Computed values

Compound	Space group	Theory	Kurtz–Perry effective second-harmonic generation coefficient d$_{KP}$ [pm/V]	max. d$_{SHG}$ (all polarizations parallel) [pm/V]	Miller's rule coefficient Δ [pm/V]
MgCdSeS	P3m1	r²SCAN	5.58	9.53	0.095
Se$_2$F	P1	r²SCAN	35.8	71.3	0.148
Nb$_3$Sb$_3$O$_{13}$	Cm	r²SCAN	6.17	8.64	0.137
TiMgCu$_2$Se$_4$	I$\bar{4}$2m	r²SCAN	78.4	107	0.122
Ag4SeS	P4mm	r²SCAN	7.51	9.63	0.025
VCu$_3$Se$_2$S$_2$	Cmm2	r²SCAN	6.08	9.60	0.024
Te$_2$Se	R3m	r²SCAN	153	267	0.016
Cd$_4$HgS$_5$	R3m	r²SCAN	24.3	35.0	0.174
NbOF$_3$	P2$_1$2$_1$2$_1$	r²SCAN	0.21	0.28	0.023
CaSr$_2$P$_4$	Fdd2	r²SCAN	14.3	22.1	0.033
CdInPS	R3m	r²SCAN	30.2	41.7	0.115
Na2ZnSiO4	Pna21	r²SCAN	0.25	0.37	0.059
Ca4AsNSe	I4mm	r²SCAN	3.14	3.67	0.019
C7H3N2NaO6	P3121	r²SCAN	1.46	2.12	0.251
Ga$_2$InN$_3$	Cmc2$_1$	r²SCAN	1.66	2.92	0.012
AlPO$_4$	P2$_1$	r²SCAN	0.16	0.26	0.122